r2SCAN+U+rVV10 run on CsGeVI6 (space group #5) finished: field gradient Vzz (Cs) = -5.29 ×10²¹ V/m², field gradient's asymmetry (Cs) = 0.01, quadrupole coupling size (Cs) = 0.439 MHz, highest NQR line (Cs) = 0.094 MHz, field gradient Vzz (Ge) = -0.146 ×10²¹ V/m², field gradient's asymmetry (Ge) = 0.64